Simulation summary

Fe₁₄O₁₅ (space group P1̄) by HSE06 → highest Fe on-site moment magnitude within atom-centered spheres 3.99 μ_B
Mg17GaAl11 (space group Cm) by r²SCAN → Ga 4s electron count per atom (filled states) 1.4, EF-referenced center of mass of the occupied Ga 4s partial DOS -6.41 eV, Ga 4p electron count per atom (filled states) 3.1, EF-referenced center of mass of the occupied Ga 4p partial DOS -3.25 eV, Al 3p electron count per atom (filled states) 3.0, EF-referenced center of mass of the occupied Al 3p partial DOS -3.24 eV
Co₃Ga₇ (space group Im3̄m) by r²SCAN → E_f -0.09 eV per atom
ScHf₃N₄Te₂ (space group P3̄m1) by PBEsol → volume per atom 16.2 Å3/atom
Ca₃TaN₃ (space group Cmcm), at 600 kelvin by r²SCAN → κ_lat (a axis) 2.4 W/m·K, lattice thermal conductivity along the b axis 2.8 W/m·K, κL,c 3.2 W/m·K
RbBa(NH2)3 (space group C2/c) by r²SCAN → E_above_hull 2 meV atom⁻¹, atomization energy per atom 3.37 eV per atom, calculated density 2.99 g/cm³
Sc₂CoRh (space group Fm3̄m) by r²SCAN → unscreened Drude plasma frequency ħω_p 3.92 eV, lowest-energy plasmon 11.60 eV, LSPR quality factor −ε′/ε″ (λ = 633 nm) 0.11, solar absorptance at zero transmittance 46 %, light transmittance τv of a 10 nm layer 29 %, mean imaginary part of the interband dielectric function from 800 to 2500 nm 28
melilite-type Gd₂Be₂GeO₇ by r²SCAN → E_above_hull 0.0 meV atom⁻¹, atomization energy per atom 6.37 eV per atom, calculated density 6.39 g/cm³
ScHf₂Zr₅ (space group I4/mmm) by r²SCAN → intraband plasma frequency 5.06 eV, square root of the mean-square Fermi velocity 3.96 ×10⁵ m/s, bulk resistivity × electron mean free path 8.06 ×10⁻¹⁶ Ω m², minimum plasma frequency 4.97 eV, maximum plasma frequency 5.11 eV, resistivity scaling figure of merit ρλ for the best axis 7.94 ×10⁻¹⁶ Ω m²
Ag3TeSe3Cl (space group R3m) by r2SCAN+rVV10 → E_f -0.20 eV per atom
CoIr₃ (space group P6̄m2) by r²SCAN → magnetization M 0.00 μB/atom
Li₂CuNiO₄ (space group C2/c) by r2SCAN+U → E_above_hull 38 meV atom⁻¹, calculated density 4.73 g/cm³
Ba₂Mn(HPO₄)₂(H₂PO₄)₂ (space group P2₁/c) by r2SCAN+U → Pugh's ductility index (B/G) 2.25, longitudinal acoustic velocity 5.19 km/s, sound velocity vT (shear mode) 2.74 km/s, average sound velocity 3.07 km/s, characteristic Debye temperature Θ 406 K, theoretical minimum κL 1.2 W/m·K
F-43m InSb(111)A on P6322 BaAl2O4(0001) by r2SCAN+rVV10 → work of separation per unit area 0.87 J/m^2, minimum atom–atom distance between film and substrate 2.21 Å, interface dipole potential step ΔV 2.10 eV
RbNaZn₂P₂ (space group P3̄m1), Na_Zn defect, at the chemical potential limit most favorable to the defect by r2SCAN with HSE06 band edges (remark: further charges may be stable) → ΔEf(q = 0) with the Fermi energy at the VBM 1.38 eV, ΔEf(q = -1) with the Fermi energy at the VBM 2.07 eV
HfZr₂S₂Se₄ (space group P3m1) by HSE06+D3(BJ) → E_f -1.65 eV per atom
SrHf₂S₄ (space group Cmcm) by r²SCAN → mean net atomic charge of Sr from Bader analysis 1.53 e, mean net atomic charge of Hf from Bader analysis 1.99 e, mean net atomic charge of S from Bader analysis -1.38 e
maricite-type AgMgVO₄ by r²SCAN (remark: has imaginary modes) → minimum phonon frequency (negative if imaginary) -17 cm^-1, phonon cut-off frequency ν_max 925 cm^-1, highest longitudinal-optic mode frequency at the Brillouin zone centre 925 cm^-1
NaPO₃NH₃ (space group P6₃) by r²SCAN → electron band mass 0.51 m0
WMo3Ru4 (space group P-6m2), (11-20) surface, 5.5 Å film by r2SCAN+SOC → density of electronic states g(E) within roughly 0.2 eV on either side of the Fermi level 1.026 states/eV per atom
K2NbBrCl6 (space group P1) by r2SCAN+rVV10 → electron band mass 5.20 m0
Zn₄SnS₃Se₂ (space group Imm2) by PBEsol → lowest Γ-point phonon frequency excluding acoustic modes (imaginary reported as negative) -51.50 cm^-1
MgIn4Sn4 (space group I4/mmm) by r²SCAN → intraband plasma frequency 7.30 eV, square root of the mean-square Fermi velocity 10.6 ×10⁵ m/s, bulk resistivity × electron mean free path 10.3 ×10⁻¹⁶ Ω m², minimum plasma frequency 6.91 eV, maximum plasma frequency 7.49 eV, resistivity scaling figure of merit ρλ for the best axis 9.93 ×10⁻¹⁶ Ω m²
N-terminated TaN(101̄2) (tungsten carbide type) with a Sn(100) overlayer by r2SCAN+rVV10 → interface separation energy 1.23 J/m^2, contact angle θ 0 deg, interfacial separation 1.83 Å